{"formula": "BaHfF₆ (barium hafnium fluoride)", "sg": "Cmme, orthorhombic", "xc": "DFT-r2SCAN", "elastic constant (C44) [GPa]": 59.8, "elastic constant (C55) [GPa]": 21.9, "elastic constant (C66) [GPa]": 19.1}